Calculated properties

According to r2SCAN+U, Li2MnF4 (P4_122, #91) (remark: the magnetic order is undecided) has a site magnetic moment (max.) of 4.21 μ_B, a saturation magnetisation μ_0M_s of 0.77 T and a lowest energy among non-FM spin configurations, referenced to FM of 0.0 meV per magnetic atom.
At the r2SCAN level, Mg3RuO6 (R-3, #148) shows a site magnetic moment (max.) of 1.25 μ_B, a saturation magnetisation μ_0M_s of 0.22 T, an abs((N_↑ − N_↓)/(N_↑ + N_↓)) at EF of 100 % and a lowest energy among non-FM spin configurations, referenced to FM of 43 meV per magnetic atom.
According to r2SCAN+rVV10, BiCrBPTe6 (P1) (remark: the magnetic order is undecided) has a site magnetic moment (max.) of 3.19 μ_B, a saturation magnetisation μ_0M_s of 0.11 T, an abs((N_↑ − N_↓)/(N_↑ + N_↓)) at EF of 80 % and a lowest energy among non-FM spin configurations, referenced to FM of 0.0 meV per magnetic atom.
At the r2SCAN+U+rVV10 level, CrWF7 (P4_2/mmc, #131) shows a site magnetic moment (max.) of 2.41 μ_B, a saturation magnetisation μ_0M_s of 0.00 T and a lowest energy among non-FM spin configurations, referenced to FM of -11 meV per magnetic atom.
At the r2SCAN level, UHf3C4 (R-3m, #166) shows a site magnetic moment (max.) of 1.02 μ_B, a saturation magnetisation μ_0M_s of 0.00 T, an abs((N_↑ − N_↓)/(N_↑ + N_↓)) at EF of 0.00 % and a lowest energy among non-FM spin configurations, referenced to FM of -7 meV per magnetic atom.
At the r2SCAN+U level, CaCu3MnTc3O12 (R-3, #148) shows a site magnetic moment (max.) of 2.85 μ_B, a saturation magnetisation μ_0M_s of 0.17 T, an abs((N_↑ − N_↓)/(N_↑ + N_↓)) at EF of 100 % and a lowest energy among non-FM spin configurations, referenced to FM of -15 meV per magnetic atom.
At the r2SCAN level, FeNiAl2 (Pmmm, #47) shows a site magnetic moment (max.) of 2.31 μ_B, a saturation magnetisation μ_0M_s of 0.00 T, an abs((N_↑ − N_↓)/(N_↑ + N_↓)) at EF of 0.00 % and a lowest energy among non-FM spin configurations, referenced to FM of -24.2 meV per magnetic atom.
At the r2SCAN+rVV10 level, Cr2WSe5 (C2/m, #12) (remark: the magnetic order is undecided) shows a site magnetic moment (max.) of 2.88 μ_B, a saturation magnetisation μ_0M_s of 0.42 T and an abs((N_↑ − N_↓)/(N_↑ + N_↓)) at EF of 20 %.
According to r2SCAN, CrNi4 (I4/m) has a site magnetic moment (max.) of 2.36 μ_B, a saturation magnetisation μ_0M_s of 0.00 T, an abs((N_↑ − N_↓)/(N_↑ + N_↓)) at EF of 0.00 % and a lowest energy among non-FM spin configurations, referenced to FM of -108 meV per magnetic atom.
At the r2SCAN level, U4Re7Si6 (Im-3m, #229) shows a site magnetic moment (max.) of 0.75 μ_B, a saturation magnetisation μ_0M_s of 0.10 T, an abs((N_↑ − N_↓)/(N_↑ + N_↓)) at EF of 40 % and a lowest energy among non-FM spin configurations, referenced to FM of 30 meV per magnetic atom.
At the HSE06 level, Co3MnF12 (C2/c, #15) shows a site magnetic moment (max.) of 3.14 μ_B, a saturation magnetisation μ_0M_s of 0.00 T and a lowest energy among non-FM spin configurations, referenced to FM of -51 meV per magnetic atom.
According to r2SCAN+U, Mn2V3F10 (C2/m, #12) has a site magnetic moment (max.) of 4.25 μ_B, a saturation magnetisation μ_0M_s of 0.06 T and a lowest energy among non-FM spin configurations, referenced to FM of -3.7 meV per magnetic atom.
According to r2SCAN, Gd2Zn (I4/mmm, #139) has a site magnetic moment (max.) of 7.42 μ_B, a saturation magnetisation μ_0M_s of 2.33 T, an abs((N_↑ − N_↓)/(N_↑ + N_↓)) at EF of 30 % and a lowest energy among non-FM spin configurations, referenced to FM of 23 meV per magnetic atom.
At the r2SCAN level, YPaFe4 (F-43m, #216) shows a site magnetic moment (max.) of 2.46 μ_B, a saturation magnetisation μ_0M_s of 0.78 T and an abs((N_↑ − N_↓)/(N_↑ + N_↓)) at EF of 54 %.
According to r2SCAN+U, Ge2V2O7 (C2/c, #15) has a site magnetic moment (max.) of 1.45 μ_B, a saturation magnetisation μ_0M_s of 0.00 T and a lowest energy among non-FM spin configurations, referenced to FM of -3 meV per magnetic atom.
At the r2SCAN level, Y2CuSe (R-3m, #166) (remark: the magnetic order is undecided) shows a site magnetic moment (max.) of 0.07 μ_B, a saturation magnetisation μ_0M_s of 0.00 T, an abs((N_↑ − N_↓)/(N_↑ + N_↓)) at EF of 0.00 % and a lowest energy among non-FM spin configurations, referenced to FM of -2 meV per magnetic atom.